Computed values

| Crystal | Space group | Method | Result |
|---|---|---|---|
| Ba3Fe3CrW3O18 | P3 | r2SCAN+U | rigidity modulus 54 GPa; elastic modulus 141 GPa |
| CsKPdF6 | P3m1 | r2SCAN | E_hull 21 meV/atom; cohesive energy (E_coh) 3.54 eV atom⁻¹; density 4.17 g cm⁻³ |